DFT results

Formula  Space group  Case  Theory  Result
orthorhombic ZnGeAsP  I2<sub>1</sub>2<sub>1</sub>2<sub>1</sub>  temperature: 300 K  r²SCAN  lattice contribution to the thermal conductivity parallel to a 22 W m⁻¹ K⁻¹; LTC along the b-axis 24 W m⁻¹ K⁻¹; c-axis phonon thermal conductivity k<sub>ph</sub> 22 W m⁻¹ K⁻¹
tetragonal Bi<sub>2</sub>DyO<sub>4</sub>Cl  P4/mmm  temperature: 300 K  r²SCAN  lattice contribution to the thermal conductivity parallel to a 9.5 W m⁻¹ K⁻¹; LTC along the b-axis 9.5 W m⁻¹ K⁻¹; c-axis phonon thermal conductivity k<sub>ph</sub> 1.2 W m⁻¹ K⁻¹
hetaerolite (Mn<sub>2</sub>ZnO<sub>4</sub>)  -  temperature: 300 K  r2SCAN+U  lattice contribution to the thermal conductivity parallel to a 22 W m⁻¹ K⁻¹; LTC along the b-axis 22 W m⁻¹ K⁻¹; c-axis phonon thermal conductivity k<sub>ph</sub> 12 W m⁻¹ K⁻¹
orthorhombic AlMnYS<sub>4</sub>  Imma  temperature: 300 K  r²SCAN  lattice contribution to the thermal conductivity parallel to a 3.8 W m⁻¹ K⁻¹; LTC along the b-axis 3.9 W m⁻¹ K⁻¹; c-axis phonon thermal conductivity k<sub>ph</sub> 3.6 W m⁻¹ K⁻¹
perovskite ZrCaS<sub>3</sub>  Pnma  temperature: 600 K  r²SCAN  phononic part of the thermal conductivity 1.2 W m⁻¹ K⁻¹; κ<sub>L</sub> (isotopically pure) 1.2 W m⁻¹ K⁻¹; κ<sub>ph</sub> with boundary scattering for 100 nm grains 1.1 W m⁻¹ K⁻¹; phonon thermal diffusivity 0.68 mm²/s; isochoric volumetric heat capacity 1.82 MJ/(m³ K); C<sub>v</sub>-weighted anharmonic phonon linewidth as % of frequency 7.4
cubic Ba<sub>4</sub>GeP<sub>4</sub>  P-43n  temperature: 600 K  r2SCAN+rVV10  phononic part of the thermal conductivity 1.3 W m⁻¹ K⁻¹; κ<sub>L</sub> (isotopically pure) 1.3 W m⁻¹ K⁻¹; κ<sub>ph</sub> with boundary scattering for 100 nm grains 0.89 W m⁻¹ K⁻¹; phonon thermal diffusivity 0.97 mm²/s; isochoric volumetric heat capacity 1.31 MJ/(m³ K); C<sub>v</sub>-weighted anharmonic phonon linewidth as % of frequency 5.5
rhombohedral ZrMgO<sub>3</sub>  R3c  temperature: 300 K  r²SCAN  phononic part of the thermal conductivity 11 W m⁻¹ K⁻¹; κ<sub>L</sub> (isotopically pure) 11 W m⁻¹ K⁻¹; κ<sub>ph</sub> with boundary scattering for 100 nm grains 6.3 W m⁻¹ K⁻¹; phonon thermal diffusivity 3.9 mm²/s; isochoric volumetric heat capacity 2.74 MJ/(m³ K); C<sub>v</sub>-weighted anharmonic phonon linewidth as % of frequency 1.5
monoclinic WGd<sub>2</sub>O<sub>6</sub>  P2/c  temperature: 600 K  r²SCAN  phononic part of the thermal conductivity 2.4 W m⁻¹ K⁻¹; κ<sub>L</sub> (isotopically pure) 2.4 W m⁻¹ K⁻¹; κ<sub>ph</sub> with boundary scattering for 100 nm grains 2.0 W m⁻¹ K⁻¹; phonon thermal diffusivity 0.81 mm²/s; isochoric volumetric heat capacity 2.98 MJ/(m³ K); C<sub>v</sub>-weighted anharmonic phonon linewidth as % of frequency 4.5
orthorhombic MgSrSi  Pnma  temperature: 600 K  r²SCAN  lattice contribution to the thermal conductivity parallel to a 1.8 W m⁻¹ K⁻¹; LTC along the b-axis 2.3 W m⁻¹ K⁻¹; c-axis phonon thermal conductivity k<sub>ph</sub> 1.4 W m⁻¹ K⁻¹
monoclinic ScY<sub>2</sub>K<sub>3</sub>S<sub>6</sub>  C2/m  temperature: 300 K  r2SCAN+rVV10  phononic part of the thermal conductivity 4.0 W m⁻¹ K⁻¹; κ<sub>L</sub> (isotopically pure) 4.1 W m⁻¹ K⁻¹; κ<sub>ph</sub> with boundary scattering for 100 nm grains 2.9 W m⁻¹ K⁻¹; phonon thermal diffusivity 2.6 mm²/s; isochoric volumetric heat capacity 1.57 MJ/(m³ K); C<sub>v</sub>-weighted anharmonic phonon linewidth as % of frequency 1.3
BaNd2PdO5  P4/mbm  at 600 K  r²SCAN  phononic part of the thermal conductivity 1.7 W m⁻¹ K⁻¹; κ<sub>L</sub> (isotopically pure) 1.8 W m⁻¹ K⁻¹; κ<sub>ph</sub> with boundary scattering for 100 nm grains 1.6 W m⁻¹ K⁻¹; phonon thermal diffusivity 0.67 mm²/s; isochoric volumetric heat capacity 2.62 MJ/(m³ K); C<sub>v</sub>-weighted anharmonic phonon linewidth as % of frequency 6.4
monoclinic Cu<sub>3</sub>Se<sub>2</sub>O<sub>6</sub>Br<sub>2</sub>  C2/m  temperature: 300 K  r2SCAN+rVV10  phononic part of the thermal conductivity 1.7 W m⁻¹ K⁻¹; κ<sub>L</sub> (isotopically pure) 1.7 W m⁻¹ K⁻¹; κ<sub>ph</sub> with boundary scattering for 100 nm grains 1.3 W m⁻¹ K⁻¹; phonon thermal diffusivity 0.82 mm²/s; isochoric volumetric heat capacity 2.06 MJ/(m³ K); C<sub>v</sub>-weighted anharmonic phonon linewidth as % of frequency 4.7
orthorhombic ZnHgSe<sub>2</sub>  Pmn2<sub>1</sub>  temperature: 300 K  r2SCAN+rVV10  phononic part of the thermal conductivity 0.81 W m⁻¹ K⁻¹; κ<sub>L</sub> (isotopically pure) 0.81 W m⁻¹ K⁻¹; κ<sub>ph</sub> with boundary scattering for 100 nm grains 0.67 W m⁻¹ K⁻¹; phonon thermal diffusivity 0.51 mm²/s; isochoric volumetric heat capacity 1.57 MJ/(m³ K); C<sub>v</sub>-weighted anharmonic phonon linewidth as % of frequency 5.4
monoclinic In<sub>2</sub>S<sub>5</sub>  Cc  temperature: 300 K  r2SCAN+rVV10  phononic part of the thermal conductivity 0.77 W m⁻¹ K⁻¹; κ<sub>L</sub> (isotopically pure) 0.77 W m⁻¹ K⁻¹; κ<sub>ph</sub> with boundary scattering for 100 nm grains 0.69 W m⁻¹ K⁻¹; phonon thermal diffusivity 0.49 mm²/s; isochoric volumetric heat capacity 1.59 MJ/(m³ K); C<sub>v</sub>-weighted anharmonic phonon linewidth as % of frequency 4.6
Cs3Ca2MgCl9  P-3m1  at 300 K  r2SCAN+rVV10  phononic part of the thermal conductivity 0.90 W m⁻¹ K⁻¹; κ<sub>L</sub> (isotopically pure) 0.91 W m⁻¹ K⁻¹; κ<sub>ph</sub> with boundary scattering for 100 nm grains 0.83 W m⁻¹ K⁻¹; phonon thermal diffusivity 0.66 mm²/s; isochoric volumetric heat capacity 1.36 MJ/(m³ K); C<sub>v</sub>-weighted anharmonic phonon linewidth as % of frequency 7.6
orthorhombic ZrCuKS<sub>3</sub>  Cmcm  temperature: 300 K  r²SCAN  phononic part of the thermal conductivity 2.6 W m⁻¹ K⁻¹; κ<sub>L</sub> (isotopically pure) 2.6 W m⁻¹ K⁻¹; κ<sub>ph</sub> with boundary scattering for 100 nm grains 2.1 W m⁻¹ K⁻¹; phonon thermal diffusivity 1.5 mm²/s; isochoric volumetric heat capacity 1.77 MJ/(m³ K); C<sub>v</sub>-weighted anharmonic phonon linewidth as % of frequency 3.4
Ga3AlO6  R-3  at 300 K  r²SCAN  phononic part of the thermal conductivity 13 W m⁻¹ K⁻¹; κ<sub>L</sub> (isotopically pure) 13 W m⁻¹ K⁻¹; κ<sub>ph</sub> with boundary scattering for 100 nm grains 7.0 W m⁻¹ K⁻¹; phonon thermal diffusivity 4.0 mm²/s; isochoric volumetric heat capacity 3.17 MJ/(m³ K); C<sub>v</sub>-weighted anharmonic phonon linewidth as % of frequency 1.6
anosovite-type Ta<sub>3</sub>N<sub>5</sub>  -  temperature: 300 K  r²SCAN  lattice contribution to the thermal conductivity parallel to a 17 W m⁻¹ K⁻¹; LTC along the b-axis 11 W m⁻¹ K⁻¹; c-axis phonon thermal conductivity k<sub>ph</sub> 14 W m⁻¹ K⁻¹
beta-YF3-type SmF<sub>3</sub>  -  temperature: 300 K  r²SCAN  lattice contribution to the thermal conductivity parallel to a 4.9 W m⁻¹ K⁻¹; LTC along the b-axis 4.9 W m⁻¹ K⁻¹; c-axis phonon thermal conductivity k<sub>ph</sub> 3.8 W m⁻¹ K⁻¹
ahlfeldite (NiSeO<sub>3</sub>·2H<sub>2</sub>O)  -  temperature: 300 K  r2SCAN+U  lattice contribution to the thermal conductivity parallel to a 3.7 W m⁻¹ K⁻¹; LTC along the b-axis 2.8 W m⁻¹ K⁻¹; c-axis phonon thermal conductivity k<sub>ph</sub> 2.9 W m⁻¹ K⁻¹
BaSm2PdO5  P4/mbm  at 600 K  r²SCAN  phononic part of the thermal conductivity 1.9 W m⁻¹ K⁻¹; κ<sub>L</sub> (isotopically pure) 1.9 W m⁻¹ K⁻¹; κ<sub>ph</sub> with boundary scattering for 100 nm grains 1.7 W m⁻¹ K⁻¹; phonon thermal diffusivity 0.69 mm²/s; isochoric volumetric heat capacity 2.71 MJ/(m³ K); C<sub>v</sub>-weighted anharmonic phonon linewidth as % of frequency 6.3
orthorhombic SnBaS<sub>3</sub>  Pnma  temperature: 300 K  r2SCAN+rVV10  phononic part of the thermal conductivity 2.8 W m⁻¹ K⁻¹; κ<sub>L</sub> (isotopically pure) 2.8 W m⁻¹ K⁻¹; κ<sub>ph</sub> with boundary scattering for 100 nm grains 1.9 W m⁻¹ K⁻¹; phonon thermal diffusivity 1.8 mm²/s; isochoric volumetric heat capacity 1.58 MJ/(m³ K); C<sub>v</sub>-weighted anharmonic phonon linewidth as % of frequency 2.2
normal spinel TiMg<sub>2</sub>O<sub>4</sub>  -  temperature: 600 K  r²SCAN  phononic part of the thermal conductivity 13 W m⁻¹ K⁻¹; κ<sub>L</sub> (isotopically pure) 13 W m⁻¹ K⁻¹; κ<sub>ph</sub> with boundary scattering for 100 nm grains 8.9 W m⁻¹ K⁻¹; phonon thermal diffusivity 3.6 mm²/s; isochoric volumetric heat capacity 3.60 MJ/(m³ K); C<sub>v</sub>-weighted anharmonic phonon linewidth as % of frequency 2.3
orthorhombic CdSr<sub>2</sub>As<sub>2</sub>  Cmc2<sub>1</sub>  temperature: 300 K  r2SCAN+rVV10  lattice contribution to the thermal conductivity parallel to a 2.6 W m⁻¹ K⁻¹; LTC along the b-axis 1.5 W m⁻¹ K⁻¹; c-axis phonon thermal conductivity k<sub>ph</sub> 1.9 W m⁻¹ K⁻¹